Computed values

formula, space group, functional, result
tetragonal Fe2Ge2Pr, I4/mmm, r²SCAN, T_C without 4f moments 839 K; mean-field ordering temperature excluding 4f moments 1350 K; Weiss constant θ without 4f-electron moments 1350 K; magnon bandwidth W 569 meV
tetragonal Mo2Nd2O7, I4_1/a, r²SCAN+U, T_C without 4f moments 167 K; mean-field ordering temperature excluding 4f moments 253 K; Weiss constant θ without 4f-electron moments 253 K; magnon bandwidth W 93 meV; spin-wave stiffness constant D 153 meV Å²; A_ex 1.7 pJ/m